Q: What does r²SCAN give for TbErO$_2$(O$_2$) (Cm, #8)?
A: The energy separation to the next conduction band is 1.10 eV.

Task: estimate the r²SCAN result for MgAu$_2$(SO$_4$)$_4$ (Fdd2, #43) (remark: signs depend on the cell's orientation).
Answer: EO coefficient r13 -1.14 pm/V, EO coefficient r33 -0.92 pm/V, EO coefficient r51 -0.33 pm/V, EO coefficient r23 -0.28 pm/V and EO coefficient r42 0.26 pm/V

Task: estimate the r²SCAN result for Ag$_2$Sn (C2/m, #12).
Answer: volume per atom 19.9 Å³ per atom

Q: What does r2SCAN+rVV10 give for tetragonal AgLaOS(001) on a cubic GaAs(100) substrate?
A: The work of interfacial separation is 1.63 J m⁻², the shortest interatomic distance across the interface is 2.30 Å and the interfacial dipole shift is -0.175 eV.

Q: What does PBEsol give for RbScF$_2$Cl$_2$ (P4/mmm, #123)?
A: The low-frequency dielectric constant is 8.0.

Q: What does r2SCAN+rVV10 give for SrCuTe$_2$Se$_4$ (I$\bar{4}$2m, #121)?
A: The volume-normalized absorption cross section of a small nanosphere in water (400–700 nm) is 22 μm²/μm³ and the volume-normalized absorption cross section of a small nanosphere in water (700–1350 nm) is 7.6 μm²/μm³.

Q: What does r2SCAN shifted to the HSE06 gap give for strontium vanadate fluorapatite (Sr$_5$V$_3$O$_{12}$F)?
A: The static index of refraction (electronic only) is 1.85, the electronic part of the relative permittivity (ε$_{el}$) is 3.42, the 589 nm refractive index is 1.89, the optical anisotropy Δn in the long-wavelength limit is 0.001, the birefringence (λ = 589 nm) is 0.001 and the Abbe value is 34.
As measured, it has a refractive index of 1.8416 (at 589 nm, least principal value).

Task: estimate the r2SCAN with HSE06 band edges result for V$_\text{O}$ in Ra$_2$B$_5$O$_9$I (Pnn2, #34) (4c position, (x, y, z) = (0.23, 0.3, 0.05), growth chemical potentials minimizing the defect's E$_{form}$) (remark: further charges may be stable).
Answer: energy of defect formation with the Fermi level at the gap centre 1.52 eV

Q: What does r²SCAN give for MnGe$_4$Te$_5$ (I4, #79) (remark: not the ground state)?
A: The lowest optical phonon frequency at Γ (imaginary shown as negative) is -40.31 cm-1.

Q: What does r2SCAN+rVV10 with HSE06 band edges give for monolayer Bi2Se3 on Hf(0001) (remark: the sheet didn't stay whole; this method failed a lab check: a barrier's change between two contacts, against spectra)?
A: The Schottky barrier Φ$_p$ is 1.62 eV.

Task: estimate the r2SCAN+rVV10 result for a film of Au(001) on LiF(001).
Answer: interface distance d$_{int}$ 2.93 Å

Task: estimate the N12 result for VPt$_2$Ni (F222, #22).
Answer: DOS within ~0.4 eV of E$_F$ 1.068 states/eV per atom